When V8TeSe3 (I4mm) is calculated with HSE06+D3(BJ), the volume of the conventional unit cell (24 atoms) is 356.8 Å³.

We ran LAK on HfPd4Sn3 (R-3m) and found that its volume of the unit cell (hexagonal axes) is 475.7 Å³, its number of formula units Z is 3 and its volume per atom is 19.82 Å³.

We ran DFT (PBEsol) on Ag2TaNbO6 (R3) and found that its unit cell volume (hexagonal axes) is 359.4 Å³, its number of formula units Z is 3 and its volume per atom is 11.98 Å³.

We ran MACE-MPA-0 (machine-learned potential) on Y3LaN4 (Pm-3m) and found that its unit cell volume (8 atoms) is 127.2 Å³ and its volume per atom is 15.90 Å³.

We ran MACE-MPA-0 (machine-learned potential) on ZrPbO3 (I4/m) and found that its conventional cell volume is 727.6 Å³ and its number of formula units Z is 8.

We ran r2SCAN meta-GGA on Zn2Y2O5 (Fdd2) and found that its volume of the conventional unit cell (Z = 16) is 1917 Å³.

When Ba3AlN3 (P21/c) is calculated with HSE06 hybrid DFT, the unit cell volume (28 atoms) is 547.4 Å³.

When MnCrTi2O8 (Cm) is calculated with HSE06 hybrid DFT, the unit-cell volume (Z = 2) is 269.5 Å³ and the volume per atom is 11.23 Å³.

We ran PET-OMAD-S (machine-learned potential) on ZnCd2SeTe2 (P3m1) and found that its unit cell volume (Z = 1) is 180.9 Å³.

When CoSrBaF6 (P-31c) is calculated with r²SCAN+U, the unit cell volume (Z = 2) is 324.2 Å³.

We ran DFT (PBEsol) on ZnMgSi2N4 (P2_1) and found that its volume of the conventional unit cell (16 atoms) is 167.4 Å³.

We ran BEEF-vdW on half-Heusler BiPtTb and found that its unit-cell volume is 320.5 Å³ and its number of formula units Z is 4.